Calculated properties

trigonal tellurium by r2SCAN => unit-cell volume (3 atoms) 108.4 Å³
tetragonal tungsten trioxide in P4/nmm by LDA => unit cell volume 109.5 Å³, number of formula units Z 2, volume per atom 13.68 Å³
orthorhombic vanadium titanium silicide (VTi$_3$Si$_8$) in Pmm2 by PBEsol => unit cell volume 163.3 Å³, number of formula units Z 1
tetragonal LiAg$_2$SO$_4$F in P$\bar{4}$2m by TPSS => unit cell volume 117.8 Å³, number of formula units Z 1, volume per atom 13.09 Å³
zinc-blende SiGe in F-43m by PBEsol => unit cell volume 175.1 Å³, number of formula units Z 4, volume per atom 21.89 Å³
monoclinic Al2GaInN3P in Pm, no. 6 by HSE06 => cell volume V 110.7 Å³, number of formula units Z 1, volume per atom 13.83 Å³
orthorhombic yttrium silver nickel oxide (Y$_2$AgNiO$_5$) in Pbcm by r2SCAN+U => volume of the unit cell (Z = 4) 521.6 Å³
Sr in Im-3m by PBEsol => cell volume V (2 atoms) 101.6 Å³
orthorhombic MnTiO$_2$Br$_2$ in Pmm2 by rev-vdW-DF2 => volume of the conventional unit cell (Z = 1) 111.3 Å³, volume per atom 18.55 Å³
hexagonal Au$_2$In intermetallic in P6$_3$/mmc by PBEsol => unit-cell volume (6 atoms) 111.2 Å³
hexagonal SrPd$_3$Au$_2$ intermetallic in P6/mmm by PET-OMat-S (machine-learned potential) => unit cell volume (Z = 1) 121.0 Å³
orthorhombic CaAuZnGa$_2$ intermetallic in Imm2 by r2SCAN => volume of the unit cell 195.6 Å³, number of atoms in the cell 10
tetragonal BaMg$_4$Ag$_2$ intermetallic in P4$_2$/mnm by r2SCAN => cell volume V (14 atoms) 348.7 Å³, volume per atom 24.91 Å³
tetragonal lithium thiophosphate in I$\bar{4}$2m by r2SCAN => volume of the unit cell 312.6 Å³, number of formula units Z 2, volume per atom 19.54 Å³
tetragonal Zn$_3$AgCu$_2$ intermetallic in P4/mmm by HSE06 (remark: doubtful: it relaxed to a cell whose proportions differ from the given one's by over 8%) => conventional cell volume (Z = 1) 84.15 Å³, volume per atom 14.03 Å³
orthorhombic gadolinium boride (Gd$_2$B$_3$) in Cmcm by r2SCAN => volume of the conventional unit cell (20 atoms) 292.4 Å³, volume per atom 14.62 Å³